r2SCAN meta-GGA run on Mg2Co3P (R-3m) finished: B0 = 146 GPa
r2SCAN meta-GGA run on Pd3PtAs8 (R-3) finished: B0 = 129 GPa
r2SCAN meta-GGA run on LaMg2H7 (P41212) finished: B0 = 67 GPa
r²SCANh run on NaBrO3 (sodium bromate) (P2_13) finished: B0 = 33 GPa; vs lab value: bulk modulus 29.71 GPa (cubic, single crystal, 300 K, Hill average of single-crystal constants, adiabatic, ultrasonic pulse)